Simulation summary

crystal	symmetry	system	functional	result	measured
211 MAX phase Ta2AlC	-	-	PBEsol with spin–orbit coupling	electron phonon coupling lambda 0.33; three lowest branches share of lambda 23 %; superconducting temperature 0.00 K; superconducting temperature anisotropic 0.00 K; Sommerfeld coefficient with phonon enhancement 4.8 mJ/(K² mol of formula units); states of both spins at Fermi level 0.38 per eV per atom	Sommerfeld coefficient 7.08 mJ/(mol K²) (211 MAX phase, low-temperature heat capacity)
Hf6Rh7Al16	Fm-3m, no. 225	-	r²SCAN	energy above hull 0.0 meV/atom; cohesive energy 5.47 eV/atom; states at Fermi level 0.55 per eV per atom; unenhanced Sommerfeld coefficient 37.4 mJ/(mol K²); density 8.10 g/cm³; formation energy with spin-orbit coupling -0.861 eV/atom	-
SrPdGeSi2	I4mm	-	r²SCAN	energy above hull 27 meV/atom; cohesive energy 4.35 eV/atom; states at Fermi level 0.32 per eV per atom; unenhanced Sommerfeld coefficient 3.75 mJ/(mol K²); density 5.55 g/cm³	-
TlBS3	P21/c	-	r²SCAN	vibrational entropy (50 K) 38.0 J/(mol K); vibrational entropy (100 K) 71.5 J/(mol K); vibrational entropy (200 K) 121.5 J/(mol K); vibrational entropy (298 K) 159.0 J/(mol K); vibrational entropy (600 K) 236.0 J/(mol K); vibrational entropy (1000 K) 297.5 J/(mol K)	-
B20 NiSi	P213, no. 198	-	r2SCAN, harmonic, at constant volume	harmonic heat capacity at 298 K by r2SCAN 44.2 J/(mol K)	NiSi (Pnma): heat capacity 45.63 J/(mol K) (293 K)
Ti2AgGa	P4/mmm	-	r²SCAN	energy above hull 103 meV/atom; cohesive energy 4.01 eV/atom; states at Fermi level 0.66 per eV per atom; unenhanced Sommerfeld coefficient 6.24 mJ/(mol K²); density 6.97 g/cm³	-
SrCoSi (100) surface	P4/nmm, no. 129	5.8 Å thick film	PBEsol+DMFT	electronic heat capacity coefficient γ 6.705 mJ/(mol K²)	-
MnZr2TiS6	R3, no. 146	-	r²SCAN	energy above hull 77 meV/atom; cohesive energy 5.27 eV/atom; states at Fermi level 0.19 per eV per atom; unenhanced Sommerfeld coefficient 4.5 mJ/(mol K²); density 3.91 g/cm³	-